{"formula": "TlAs", "sg": "F-43m", "xc": "Boltzmann equation in r2SCAN", "remark": "without scattering by electrons; metallic, and in good metals electrons carry most of the heat; the lattice part leaves out scattering by electrons, so may be too high", "ratio of the best direction's lattice thermal conductivity to the worst's at 300 K by the Boltzmann equation in r2SCAN": 1.00, "lattice thermal conductivity in its worst direction at 300 K by the Boltzmann equation in r2SCAN [W/(m K)]": 9.57, "mean lattice thermal conductivity in r2SCAN at 300 K [W/(m K)]": 9.57}
{"formula": "PtSiSb", "sg": "Pbca", "xc": "Boltzmann equation in r2SCAN", "ratio of the best direction's lattice thermal conductivity to the worst's at 300 K by the Boltzmann equation in r2SCAN": 1.73, "lattice thermal conductivity in its worst direction at 300 K by the Boltzmann equation in r2SCAN [W/(m K)]": 11.51, "mean width of the phonons, as a share of their frequency, in r2SCAN at 300 K [%]": 0.5, "mean lattice thermal conductivity at 300 K by the Boltzmann equation in r2SCAN [W/(m K)]": 15.43}
{"formula": "CuSbS", "sg": "Pnma", "xc": "Boltzmann equation in r2SCAN", "remark": "without scattering by electrons", "ratio of the best direction's lattice thermal conductivity to the worst's at 300 K by the Boltzmann equation in r2SCAN": 1.88, "lattice thermal conductivity in its worst direction at 300 K by the Boltzmann equation in r2SCAN [W/(m K)]": 3.29, "mean lattice thermal conductivity at 300 K by the Boltzmann equation in r2SCAN [W/(m K)]": 4.34}